First-principles data

Compound & Space group & System & Method & Result \\
\hline
MoCo & P4/mmm & under biaxial strain of -2% in the (001) plane & PBEsol+DMFT & electronic specific heat coefficient 3.504 mJ/(mol K²) \\
FePd6Sb & P4/mmm & - & r2SCAN & E_above_hull 29 meV atom⁻¹; E_coh 4.24 eV/atom; D(EF) 0.38 per eV per atom; unrenormalized Sommerfeld coefficient γ0 7.20 mJ/(mol K²); ρ 11.07 g/cc; formation energy per atom including spin-orbit coupling -0.260 eV/atom \\
Ni2InS3 & Pc & - & r2SCAN & E_above_hull 68 meV atom⁻¹; E_coh 3.94 eV/atom; D(EF) 0.19 per eV per atom; unrenormalized Sommerfeld coefficient γ0 2.70 mJ/(mol K²); ρ 4.73 g/cc \\
MoAlSi & Fdd2 & - & PBEsol+DMFT & electronic specific heat coefficient 4.608 mJ/(mol K²) \\